Calculated properties

Formula  Space group  Case  Functional  Remark  Result  lab value
Cd<sub>5</sub>S<sub>3</sub>Se<sub>2</sub>  I-4m2, no. 119  uniaxial [001] strain of +1%  SevenNet-l3i5 (machine-learned potential)  -  softest optical mode frequency at q = 0 (negative if unstable) 35.82 cm^-1  -
HfLiCsBr<sub>4</sub>Cl<sub>2</sub>  C2, no. 5  -  GGA-PBEsol  -  Hill shear modulus 4.64 GPa; aggregate Young's modulus Y (VRH) 12.34 GPa; Poisson's ratio (Voigt–Reuss–Hill average) 0.329; longitudinal acoustic velocity (polycrystalline average) 2.193 km/s; transverse acoustic velocity v<sub>T</sub> in polycrystalline form 1.108 km/s  -
C<sub>9</sub>H<sub>13</sub>N<sub>3</sub>OSSn  P2<sub>1</sub>, no. 4  -  r²SCAN+rVV10  -  EFG V<sub>zz</sub> (S) 16.0 ×10²¹ V/m²; S quadrupolar asymmetry parameter η<sub>Q</sub> 0.53; magnitude of C<sub>Q</sub>(S) 26.9 MHz; highest-frequency S NQR line 14.1 MHz  -
SrBaRbO<sub>6</sub>Br  R3m, no. 160  -  GGA-PBEsol  without LO-TO splitting  highest optical phonon frequency at Γ 622 cm^-1  -
film of tetragonal WSi<sub>2</sub> (001) on SiO<sub>2</sub> (100) [P4<sub>1</sub>2<sub>1</sub>2], lattice match 4  -  -  r²SCAN+rVV10 with HSE06 band edges  this method failed a lab check: a barrier's change between two metals on one substrate  electron injection barrier 2.84 eV; hole injection barrier 4.72 eV  WSi2 on SiO2 (amorphous): Schottky barrier for electrons 3.9 eV (film, SiO2 electron affinity taken as 0.9 eV, C-V)
Sc4Sb4SeS11  P1  -  r²SCANh  -  computed E<sub>g</sub> (direct) 2.38 eV; computed band gap including spin-orbit coupling 2.07 eV; theoretical density 3.98 g cm⁻³; energy relative to competing phases 56 meV per atom  -
Al<sub>3</sub>Fe<sub>2</sub>Ca  Cmcm, no. 63  neutral vacant Al site (8-fold site), calculated in a cell of 24 atoms  r²SCAN  -  density of states N(E) averaged over approximately E<sub>F</sub> ± 0.4 eV 0.596 states/eV per atom; spin polarization near the Fermi level -30.23 %; total magnetization of the cell 14.29 μB; highest spin moment of any atom 2.171 μB  -
CdNi<sub>6</sub>Ta  P4/mmm, no. 123  -  LDA (VWN)  -  density of states N(E) averaged over approximately E<sub>F</sub> ± 0.2 eV 0.878 states/eV per atom  -
K2AcAlSe4  P2/m  -  GGA-PBEsol  without LO-TO splitting  highest optical phonon frequency at Γ 253 cm^-1  -
C12H24Cl4CuN6O8S2  P-1  -  r²SCAN+rVV10  -  saturation magnetisation μ_0M_s 0.021 T  -
Pt<sub>3</sub>CoGe<sub>4</sub>  Pm, no. 6  -  r²SCAN  -  B<sub>0</sub> 153 GPa  -
gamma-TiCu  P4/nmm  -  r²SCAN  -  averaged Ti self-IFC 162 N/m; averaged Cu self-IFC 99 N/m  -
MgAu2ZnAl  P3m1  -  r²SCAN  -  shear modulus of elasticity 40.5 GPa; elastic modulus 107 GPa; transverse contraction ratio 0.32; theoretical density 9.43 g cm⁻³; bulk modulus under hydrostatic loading 98.8 GPa; universal elastic anisotropy index 0.53  -
strontium cyanate  R3c, no. 161  N-site S, Wyckoff 18b, (x, y, z) = (0.02, 0.12, 0.64)  r²SCAN with HSE06 band edges  -  (+1/0) donor level above the valence band 3.70 eV; (+1/0) donor level below the conduction band 1.68 eV; (0/−1) acceptor level above the valence band 4.92 eV; (0/−1) acceptor level below the conduction band 0.46 eV  -
C<sub>26</sub>H<sub>19</sub>N<sub>3</sub>O<sub>6</sub>  C2, no. 5  -  r²SCAN+rVV10  -  C<sub>11</sub> 28.8 GPa; C<sub>12</sub> 10.2 GPa; C<sub>13</sub> 9.8 GPa; C<sub>22</sub> 36.5 GPa; C<sub>23</sub> 4.8 GPa; C<sub>33</sub> 16.8 GPa  -
zinc sulfide  P3m1, no. 156  -  r²SCAN  signs depend on the cell's orientation  33 component of the linear electro-optic tensor r -2.07 pm/V; 13 component of the linear electro-optic tensor r 1.01 pm/V; 51 component of the linear electro-optic tensor r 1.01 pm/V; 22 component of the linear electro-optic tensor r 0.89 pm/V  -
Ir<sub>3</sub>Rh<sub>2</sub>Cr<sub>4</sub>  C2/m, no. 12  -  r²SCAN  -  net magnetization 0.0 μB per atom  -
BiSr<sub>4</sub>PO  I4mm, no. 107  -  r²SCAN+rVV10 shifted to the HSE06 gap  -  ordinary-ray index of refraction at a wavelength of 589 nm 3.22; n<sub>c</sub>(589 nm) 3.03  -
Cd<sub>2</sub>GeSiP<sub>4</sub>  I-4, no. 82  Ge-on-Si antisite, optimal growth conditions for forming the defect  r²SCAN with HSE06 band edges  -  formation energy (charge +2, Fermi level at VBM) 1.02 eV; formation energy (charge +1, Fermi level at VBM) 0.42 eV; formation energy (charge 0, Fermi level at VBM) 0.04 eV; formation energy (charge -2, Fermi level at VBM) 5.06 eV  -
Sn<sub>4</sub>CaTe<sub>5</sub>  I4/mmm, no. 139  -  r²SCAN+rVV10 shifted to the HSE06 gap  -  ordinary-ray index of refraction at a wavelength of 589 nm 2.90; n<sub>c</sub>(589 nm) 4.97  -
Pt<sub>7</sub>Y  Fm-3m, no. 225  -  r²SCAN  -  B<sub>0</sub> 222 GPa  -
Ru<sub>2</sub>Sr<sub>2</sub>CP<sub>2</sub>  C2/m, no. 12  -  r²SCAN  -  ρλ product along the least favorable axis 41.0 ×10⁻¹⁶ Ω m²  -
CdSrBaF<sub>6</sub>  Imm2, no. 44  -  G0W0+BSE  -  E<sub>b</sub> (lowest direct exciton) 1.589 eV; lowest bright exciton energy 6.843 eV; n at 589 nm including e–h interaction 1.556  -
VMn3Ni12  P4/mmm  -  r²SCAN  -  average QTAIM charge of V 1.16 e; average QTAIM charge of Mn 0.69 e; average QTAIM charge of Ni -0.27 e  -